[r2SCAN+rVV10 with HSE06 band edges] Ba3Nb2O8(0001)/InSe(0001) (P-6m2) junction: valence band offset E_v(Ba3Nb2O8) − E_v(InSe) = -0.271 eV, conduction band offset E_c(Ba3Nb2O8) − E_c(InSe) = 4.82 eV
[r2SCAN+rVV10 with HSE06 band edges] Si(111)/Pb3O4(110) junction: valence band offset E_v(Si) − E_v(Pb3O4) = 0.20 eV
[r2SCAN+rVV10 with HSE06 band edges] MgAl2Se4(0001)/WSe2(0001) junction: valence band offset E_v(MgAl2Se4) − E_v(WSe2) = -0.25 eV, conduction band offset E_c(MgAl2Se4) − E_c(WSe2) = 0.29 eV
[r2SCAN+rVV10 with HSE06 band edges] GeSe(100)/SrMg2N2(10-11) junction: valence band offset E_v(GeSe) − E_v(SrMg2N2) = -0.416 eV, conduction band offset E_c(GeSe) − E_c(SrMg2N2) = -2.03 eV
[r2SCAN+rVV10 with HSE06 band edges] F-43m Li2AgSb(110) on P21/c La2SiO5(010): valence band offset E_v(Li2AgSb) − E_v(La2SiO5) = 5.12 eV, conduction band offset E_c(Li2AgSb) − E_c(La2SiO5) = -0.458 eV
[r2SCAN+rVV10 with HSE06 band edges] hexagonal CdS(10-10)/Ag2ZnSnS4(103) junction: valence band offset E_v(CdS) − E_v(Ag2ZnSnS4) = -0.72 eV, conduction band offset E_c(CdS) − E_c(Ag2ZnSnS4) = 0.15 eV
[r2SCAN+rVV10 with HSE06 band edges] CaNb2O4(100)/NaBr(100) junction: valence band offset E_v(CaNb2O4) − E_v(NaBr) = 4.01 eV, conduction band offset E_c(CaNb2O4) − E_c(NaBr) = 0.764 eV
[r2SCAN+rVV10 with HSE06 band edges] KCl(100)/La2O2S(01-11) junction: valence band offset E_v(KCl) − E_v(La2O2S) = -2.00 eV, conduction band offset E_c(KCl) − E_c(La2O2S) = 0.511 eV
[r2SCAN+rVV10 with HSE06 band edges] CuAlS2(110)/Si3Ge(112) [diamond structure (110)] junction (remark: not checked against measurements): valence band offset E_v(CuAlS2) − E_v(Si3Ge) = -1.47 eV, conduction band offset E_c(CuAlS2) − E_c(Si3Ge) = 0.84 eV
[r2SCAN+rVV10 with HSE06 band edges] Ba2In2O5(100)/CaHBr(001) junction: valence band offset E_v(Ba2In2O5) − E_v(CaHBr) = 0.959 eV, conduction band offset E_c(Ba2In2O5) − E_c(CaHBr) = -2.02 eV
[r2SCAN+rVV10 with HSE06 band edges] R-3 CaSnF6(01-12) on Immm LiC(112): valence band offset E_v(CaSnF6) − E_v(LiC) = -4.17 eV, conduction band offset E_c(CaSnF6) − E_c(LiC) = -0.84 eV
[r2SCAN+rVV10 with HSE06 band edges] LiOH(001)/RuGe(100) junction: valence band offset E_v(LiOH) − E_v(RuGe) = -3.64 eV, conduction band offset E_c(LiOH) − E_c(RuGe) = 1.99 eV